DFT results

Task: estimate the HSE result for TlSm2Te (Cmcm).
Answer: unit cell volume (Z = 4) 482.2 Å³ and volume per atom 30.14 Å³